DFT-r2SCAN run on tetragonal CuSb3Ti2 (space group P-4m2, tetragonal) finished: unit cell volume = 118.6 Å³, number of formula units Z = 1
EAM (force field) run on C15b Cu5Zr finished: unit cell volume = 310.2 Å³, number of atoms in the cell = 24, volume per atom = 12.93 Å³
MACE-MPA-0 (machine-learned potential) run on orthorhombic BaO4PbV (space group Cmcm, orthorhombic) finished: unit cell volume = 425.5 Å³, number of atoms in the cell = 28, volume per atom = 15.20 Å³
DFT-r2SCAN run on hexagonal Ba6N3Zn (space group P63/m, hexagonal) finished: unit cell volume = 666.2 Å³, number of atoms in the cell = 20, volume per atom = 33.31 Å³
r²SCAN+rVV10 run on orthorhombic BrClF2K2 (space group Cmcm, orthorhombic) finished: unit cell volume = 720.7 Å³, number of atoms in the cell = 24
DFT-HSE06 run on triclinic Bi4O7 (space group P-1, triclinic) finished: unit cell volume (Z = 2) = 344.7 Å³, volume per atom = 15.67 Å³
DFT-PBE run on tetragonal InRh2Te (space group P4/nmm, tetragonal) finished: unit cell volume (8 atoms) = 174.0 Å³
r²SCAN+U+rVV10 run on rhombohedral Ca3I8Mn (space group R-3m, rhombohedral) finished: unit cell volume (hexagonal axes, Z = 3) = 1400 Å³
PET-MAD-S 1.6 (machine-learned potential) run on monoclinic GeK2Rb2SiZn2 (space group Cm, monoclinic) finished: unit cell volume (16 atoms) = 524.1 Å³, volume per atom = 32.75 Å³
r²SCAN+rVV10 run on tetragonal Ca2N4SbSc (space group P4122, tetragonal) finished: unit cell volume = 407.7 Å³, number of atoms in the cell = 32, volume per atom = 12.74 Å³
SevenNet-l3i5 (machine-learned potential) run on trigonal HfMo2N3 (space group P-3m1, trigonal) finished: unit cell volume (12 atoms) = 131.0 Å³, volume per atom = 10.92 Å³
PET-OMat-S (machine-learned potential) run on monoclinic As2NbTe2V (space group C2/c, monoclinic) finished: unit cell volume (24 atoms) = 484.6 Å³
r²SCAN+U run on β-Ni2As2O7 (space group C2/m) finished: unit cell volume (22 atoms) = 255.6 Å³, volume per atom = 11.62 Å³
r²SCAN+rVV10 run on orthorhombic C2F2O3 (space group P212121, orthorhombic) finished: unit cell volume = 681.5 Å³, number of atoms in the cell = 56
DFT-PBE run on orthorhombic F4HgO2Tl2 (space group Ccce, orthorhombic) finished: unit cell volume = 533.5 Å³, number of formula units Z = 4
r²SCAN+rVV10 run on rhombohedral F4Li2Mg (space group R-3m, rhombohedral) finished: unit cell volume (hexagonal axes) = 233.3 Å³, number of formula units Z = 3, volume per atom = 11.11 Å³